Calculated properties

## BiInSn2Te4 in I-4m2
r2SCAN+rVV10 results
energy above hull: 48 meV/atom
cohesive energy: 3.03 eV/atom
states at Fermi level: 0.21 per eV per atom
unenhanced Sommerfeld coefficient: 3.92 mJ/(mol K²)
density: 7.00 g/cm³
formation energy with spin-orbit coupling: -0.266 eV/atom

## orthorhombic MnAs2 in No. 58
PBEsol+DMFT results
electronic heat capacity coefficient γ: 25.101 mJ/(mol K²)

## tetragonal Ag2BeGeO4 in No. 82
r2SCAN, quasi-harmonic to first order, at constant pressure, with the electrons' part, if any results
heat capacity at constant pressure at 300 K by r2SCAN: 152.0 J/(mol K)

## Dy2Fe3Si5 in P4/mnc
r2SCAN results
energy above hull: 1 meV/atom
states at Fermi level: 0.28 per eV per atom
unenhanced Sommerfeld coefficient: 6.6 mJ/(mol K²)
density: 7.24 g/cm³
net moment without 4f moments: 0.00 μB per formula unit

## monoclinic La2RhCuAu in No. 11
r2SCAN results
energy above hull: 75 meV/atom
cohesive energy: 4.75 eV/atom
states at Fermi level: 0.68 per eV per atom
unenhanced Sommerfeld coefficient: 8.05 mJ/(mol K²)
density: 9.18 g/cm³
formation energy with spin-orbit coupling: -0.629 eV/atom

## monoclinic AgAlP2S6 in No. 5
r2SCAN+rVV10 results
isochoric heat capacity (50 K): 50 J/(mol K)
isochoric heat capacity (100 K): 112 J/(mol K)
isochoric heat capacity (200 K): 182 J/(mol K)
isochoric heat capacity (298 K): 212 J/(mol K)
isochoric heat capacity (600 K): 238 J/(mol K)
isochoric heat capacity (1000 K): 245 J/(mol K)

## rhombohedral CuCo3S8 in No. 148
r2SCAN results
energy above hull: 34 meV/atom
cohesive energy: 3.86 eV/atom
states at Fermi level: 0.31 per eV per atom
unenhanced Sommerfeld coefficient: 8.8 mJ/(mol K²)
density: 4.74 g/cm³

## orthorhombic HgCdSeTe in No. 24
r2SCAN results
lowest optical phonon at the zone centre (negative if imaginary): 17.44 cm⁻¹
mean linear thermal expansion coefficient at 300 K: 4.082 10⁻⁶/K
mean Grüneisen parameter at 300 K: 0.439
heat capacity at constant pressure at 300 K: 97.52 J/(mol K)
entropy at 298.15 K: 198.12 J/(mol K)

## orthorhombic CoB in No. 63, +3.38% shear, axes [010] and [100]
PBEsol+DMFT results
electronic heat capacity coefficient γ: 1.960 mJ/(mol K²)
expt.: unstrained CoB (Pnma): Sommerfeld coefficient = 0.66 mJ/(mol K²)

## hexagonal AgAu6Zn6 in No. 191
r2SCAN results
energy above hull: 62 meV/atom
cohesive energy: 2.63 eV/atom
states at Fermi level: 0.27 per eV per atom
unenhanced Sommerfeld coefficient: 8.3 mJ/(mol K²)
density: 13.25 g/cm³
formation energy with spin-orbit coupling: -0.155 eV/atom

## orthorhombic Zr2AlSe in No. 63
r2SCAN results
energy above hull: 17 meV/atom
cohesive energy: 5.41 eV/atom
states at Fermi level: 0.43 per eV per atom
unenhanced Sommerfeld coefficient: 4.04 mJ/(mol K²)
density: 5.97 g/cm³

## hexagonal close-packed Ru
PBEsol+DMFT results
electronic heat capacity coefficient γ: 2.184 mJ/(mol K²)
expt.: Sommerfeld coefficient = 3 mJ/(mol K²)

## Ni7Sn in P-6m2, -3.6% biaxial strain in the (0001) plane
PBEsol+DMFT results
electronic heat capacity coefficient γ: 82.96 mJ/(mol K²)

## hexagonal PdBi in No. 194
Eliashberg theory (on r2SCAN's linear response, with PBEsol's spin-orbit correction) results
Sommerfeld coefficient γ in r2SCAN, with any correction for spin-orbit coupling: 2.78 mJ/(mol K²)
superconducting temperature by anisotropic Eliashberg theory in r2SCAN, with any correction for spin-orbit coupling: 0.3 K
electron-phonon coupling λ: 0.44
superconducting temperature by isotropic Eliashberg theory in r2SCAN, with any correction for spin-orbit coupling: 0.3 K
London penetration depth without defects in r2SCAN, with any correction for spin-orbit coupling: 39 nm
coherence length without defects in r2SCAN, with any correction for spin-orbit coupling: 2932 nm
expt.: PdBi (monoclinic, P21): Sommerfeld coefficient = 4.54 mJ/(mol K²) (single crystal, specific heat)

## monoclinic Sr2AuAl in No. 11
r2SCAN results
energy above hull: 40 meV/atom
states at Fermi level: 0.64 per eV per atom
unenhanced Sommerfeld coefficient: 6.00 mJ/(mol K²)
density: 5.23 g/cm³

## Ti3C in Immm, (010) surface, 12.5 Å film
PBEsol+DMFT results
electronic heat capacity coefficient γ: 10.124 mJ/(mol K²)

## orthorhombic Y3Mg2Ir2PdZn in No. 38
r2SCAN results
energy above hull: 3 meV/atom
cohesive energy: 4.69 eV/atom
states at Fermi level: 0.68 per eV per atom
unenhanced Sommerfeld coefficient: 14.40 mJ/(mol K²)
density: 7.98 g/cm³
formation energy with spin-orbit coupling: -0.716 eV/atom

## tetragonal Ba2Pt4InSb3 in No. 115
r2SCAN results
energy above hull: 15 meV/atom
cohesive energy: 4.57 eV/atom
states at Fermi level: 0.54 per eV per atom
unenhanced Sommerfeld coefficient: 12.8 mJ/(mol K²)
density: 10.53 g/cm³
formation energy with spin-orbit coupling: -0.855 eV/atom

## LiRhF6 in R-3
r2SCAN results
isochoric heat capacity (50 K): 33.6 J/(mol K)
isochoric heat capacity (100 K): 78.4 J/(mol K)
isochoric heat capacity (200 K): 135.2 J/(mol K)
isochoric heat capacity (298 K): 161.6 J/(mol K)
isochoric heat capacity (600 K): 188.0 J/(mol K)
isochoric heat capacity (1000 K): 195.2 J/(mol K)

## a-In2O3-GeO2-WO3 (molar ratio 34.2:38.9:26.8)
r2SCAN+rVV10 results
remark: a learned potential made the glass
vibrational entropy at 300 K: 2.51 k_B per atom
zero-point energy: 70.2 meV/atom

## amorphous Zn66Ga34 oxide
r2SCAN+rVV10 results
remark: a learned potential made the glass
vibrational entropy at 300 K: 2.68 k_B per atom
zero-point energy: 62.6 meV/atom

## ThCr2Si2-type SrCo2P2 in No. 139
r2SCAN results
energy above hull: 0.0 meV/atom
cohesive energy: 4.45 eV/atom
states at Fermi level: 0.47 per eV per atom
unenhanced Sommerfeld coefficient: 5.60 mJ/(mol K²)
density: 5.39 g/cm³
expt.: Sommerfeld coefficient = 39.6 mJ/(mol K²)

## HgCrIrO6 in C2
r2SCAN results
energy above hull: 130 meV/atom
cohesive energy: 4.19 eV/atom
states at Fermi level: 0.14 per eV per atom
unenhanced Sommerfeld coefficient: 2.97 mJ/(mol K²)
density: 8.25 g/cm³
formation energy with spin-orbit coupling: -1.076 eV/atom

## tetragonal Ca2Co in No. 139
r2SCAN results
energy above hull: 260 meV/atom
cohesive energy: 2.70 eV/atom
states at Fermi level: 0.66 per eV per atom
unenhanced Sommerfeld coefficient: 4.62 mJ/(mol K²)
density: 2.75 g/cm³

## ScTi4S8 in R-3m
r2SCAN results
energy above hull: 7 meV/atom
cohesive energy: 5.28 eV/atom
states at Fermi level: 0.49 per eV per atom
unenhanced Sommerfeld coefficient: 14.8 mJ/(mol K²)
density: 3.32 g/cm³

## tetragonal ScNb2Si2 in No. 127
PBEsol+DMFT results
electronic heat capacity coefficient γ: 5.355 mJ/(mol K²)

## tetragonal ScFeGa5 in No. 123
r2SCAN results
energy above hull: 0.0 meV/atom
cohesive energy: 3.63 eV/atom
states at Fermi level: 0.26 per eV per atom
unenhanced Sommerfeld coefficient: 4.20 mJ/(mol K²)
density: 6.58 g/cm³

## α-Sr2VO4, (001)-plane biaxial strain: +3%
PBEsol+DMFT results
electronic heat capacity coefficient γ: 37.128 mJ/(mol K²)

## Sc2GaN in R-3m
r2SCAN results
energy above hull: 86 meV/atom
cohesive energy: 5.27 eV/atom
states at Fermi level: 0.46 per eV per atom
unenhanced Sommerfeld coefficient: 4.36 mJ/(mol K²)
density: 4.61 g/cm³

## tetragonal Ca2NiCoO6 in No. 87
r2SCAN+U results
energy above hull: 114 meV/atom
states at Fermi level: 0.17 per eV per atom
unenhanced Sommerfeld coefficient: 4.0 mJ/(mol K²)
density: 4.70 g/cm³

## orthorhombic V5Ge in No. 65
r2SCAN results
energy above hull: 48 meV/atom
cohesive energy: 4.76 eV/atom
states at Fermi level: 0.81 per eV per atom
unenhanced Sommerfeld coefficient: 11.46 mJ/(mol K²)
density: 6.77 g/cm³

## rhombohedral Li7TaO6 in No. 146
r2SCAN results
vibrational entropy (50 K): 7 J/(mol K)
vibrational entropy (100 K): 34 J/(mol K)
vibrational entropy (200 K): 118 J/(mol K)
vibrational entropy (298 K): 203 J/(mol K)
vibrational entropy (600 K): 406 J/(mol K)
vibrational entropy (1000 K): 574 J/(mol K)